compound	space group	case	theory	result
Hf3PbO8	Immm	-1% biaxial strain in the (001) plane	DFT (r2SCAN)	a-axis lattice constant 6.465 angstrom; lattice parameter b 6.805 angstrom; unit-cell parameter c 6.942 angstrom; ρ_calc 9.469 g/cm3; mean distance to the closest neighbouring atom 2.083 angstrom; minimum distance from Hf to its nearest neighbors 2.074 angstrom
Cs2InP	Amm2, No. 38	-	hybrid DFT (HSE06)	a-axis lattice constant 4.212 angstrom; lattice parameter b 5.759 angstrom; unit-cell parameter c 13.99 angstrom; ρ_calc 4.027 g/cm3; mean distance to the closest neighbouring atom 3.181 angstrom